Calculated properties

KInZrCl6 in P-31c by r2SCAN+rVV10 -> mean net atomic charge of K from Bader analysis 0.87 e, mean net atomic charge of In from Bader analysis 0.86 e, mean net atomic charge of Zr from Bader analysis 2.45 e, mean net atomic charge of Cl from Bader analysis -0.70 e
TiCu3Zn9 in C2/m by DFT (r2SCAN) -> mean net atomic charge of Ti from Bader analysis 1.32 e, mean net atomic charge of Cu from Bader analysis -0.31 e, mean net atomic charge of Zn from Bader analysis -0.04 e
CsK3Na2Sb2 in P3m1 by r2SCAN+rVV10 -> mean net atomic charge of Cs from Bader analysis 0.60 e, mean net atomic charge of K from Bader analysis 0.72 e, mean net atomic charge of Na from Bader analysis 0.75 e, mean net atomic charge of Sb from Bader analysis -2.13 e
KCrHfS4 in Pm by DFT (r2SCAN) -> mean net atomic charge of K from Bader analysis 0.84 e, mean net atomic charge of Cr from Bader analysis 1.42 e, mean net atomic charge of Hf from Bader analysis 2.27 e, mean net atomic charge of S from Bader analysis -1.13 e
VAl10 in Fd-3m by DFT (r2SCAN) -> mean net atomic charge of V from Bader analysis -0.44 e, mean net atomic charge of Al from Bader analysis 0.04 e
Y2AuGa in P4/mmm by DFT (r2SCAN) -> mean net atomic charge of Y from Bader analysis 1.62 e, mean net atomic charge of Au from Bader analysis -1.72 e, mean net atomic charge of Ga from Bader analysis -1.52 e
La5RhZn2 in Pbam by DFT (r2SCAN) -> mean net atomic charge of La from Bader analysis 1.01 e, mean net atomic charge of Rh from Bader analysis -2.04 e, mean net atomic charge of Zn from Bader analysis -1.50 e
ScPdCu in I4mm by DFT (r2SCAN) -> mean net atomic charge of Sc from Bader analysis 1.58 e, mean net atomic charge of Pd from Bader analysis -1.08 e, mean net atomic charge of Cu from Bader analysis -0.50 e